compound & symmetry & case & method & remark & result \\
\hline
FeCuN & P4/nmm, No. 129 & pressurized to 12 GPa & HSE & - & lowest ω_opt(Γ) (< 0 if imaginary) 88.49 cm^-1 \\
Ti4Cr2AlC5 & P63/mmc & - & GGA-PBEsol & - & shear modulus G 163 GPa; E 393 GPa \\
BaZn2V2O8 & P-3, No. 147 & - & r²SCAN shifted to the HSE06 gap & - & long-wavelength index of refraction 1.83; electronic dielectric constant 3.36; refractive index at 589 nm 1.88; long-wavelength Δn 0.037; birefringence Δn at 589 nm 0.039; Abbe number (νd) 28 \\
ZnSnSbP & Cc, No. 9 & - & r²SCAN & - & CBM effective mass 0.05 m_0 \\
B18H16S2 & P21/c & - & r²SCAN+rVV10 & - & average QTAIM atomic volume of B 6.8 Å³; average QTAIM atomic volume of H 11.6 Å³; average QTAIM atomic volume of S 25.5 Å³ \\
CaTlSeCl & R3m, No. 160 & - & LDA & - & hole effective mass mh* harmonically averaged over directions 0.519 m_0; modulus of rigidity (Hill average) 13.78 GPa; aggregate Young's modulus Y (VRH) 35.66 GPa; elastic stiffness constant C11 53.59 GPa; elastic stiffness constant C12 20.69 GPa \\
Li2La2Si3 & Cmcm, No. 63 & - & r²SCAN + SOC & The undoped crystal's own electrons and holes change the coefficient by 10 μV/K or more up to 10²⁰ per cm³ at 300 K, up to 10²¹ at 600 K and up to 10²¹ at 900 K, and the second set's often at heavier doping and lower temperature too. Those values, of which some even have their sign reversed, hang on the overlap, and on giving electrons and holes the same relaxation time. r2SCAN can close a real gap. HSE06 gives these bands no gap & intrinsic electrical conductivity divided by the relaxation time at 300 K 45 ×10¹⁸ per Ω m s; intrinsic electrical conductivity divided by the relaxation time at 600 K 53 ×10¹⁸ per Ω m s; intrinsic electrical conductivity divided by the relaxation time at 900 K 60 ×10¹⁸ per Ω m s \\
Na2Li3FeO4 & Pnnm, No. 58 & - & r²SCAN+U & - & net magnetization 0.0 μB/atom \\
In0.1875Ga0.8125As0.625Sb0.375/In0.6875Al0.3125As0.4375Sb0.5625 heterostructure on a (001) InAs substrate & - & - & HSE06 + SOC & - & ΔEc (In0.6875Al0.3125As0.4375Sb0.5625 relative to In0.1875Ga0.8125As0.625Sb0.375) 0.371 eV; ΔEv (In0.1875Ga0.8125As0.625Sb0.375 relative to In0.6875Al0.3125As0.4375Sb0.5625) 0.065 eV; computed energy gap of In0.1875Ga0.8125As0.625Sb0.375 0.190 eV; computed energy gap of In0.6875Al0.3125As0.4375Sb0.5625 0.626 eV \\
RuSn4 & Ccce & (110) surface, 11.0 Å film & HSE & - & mean density of states in a window of roughly ±0.2 eV centred on EF 0.381 states/eV per atom \\
tetragonal Lu2Ge2O7 & - & p-type transport & r²SCAN + SOC & The holes are so heavy that they may hop rather than move in bands, which the calculation assumes & peak relaxation-time-normalized power factor at 300 K 4.6 ×10¹⁰ W/(m K² s); peak relaxation-time-normalized power factor at 600 K 5.3 ×10¹⁰ W/(m K² s); peak relaxation-time-normalized power factor at 900 K 4.9 ×10¹⁰ W/(m K² s) \\
Zn2SnSi2As2Se & P-4m2, No. 115 & - & r²SCAN & - & bulk modulus B 68 GPa \\
In3SbS2 & Pmn21, No. 31 & - & r²SCAN+rVV10 & - & ε2^inter(3 eV) 13; ε2^inter(5 eV) 7.0 \\
Sc3Ni20B6 & Fm-3m, No. 225 & - & r²SCAN & - & plasma frequency 2.68 eV; rms band velocity at the Fermi level 2.15 ×10⁵ m/s; ρ0 × λ 16.1 ×10⁻¹⁶ Ω m² \\
Ca2HfSnO6 & P21/c & - & r²SCAN & - & vibrational free energy at 50 K 62 meV/atom; vibrational free energy at 100 K 60 meV/atom; vibrational free energy at 200 K 51 meV/atom; vibrational free energy at 298 K 34 meV/atom; vibrational free energy at 600 K -56 meV/atom; vibrational free energy at 1000 K -230 meV/atom \\
Cs5Am2S4ICl8 & Immm & - & r²SCAN+rVV10 & - & VBM-referenced center of mass of the occupied S 3p partial DOS -2.92 eV; I 5p orbital occupancy per atom 5.7; VBM-referenced center of mass of the occupied I 5p partial DOS -0.64 eV; Cl 3p orbital occupancy per atom 5.5; VBM-referenced center of mass of the occupied Cl 3p partial DOS -2.11 eV \\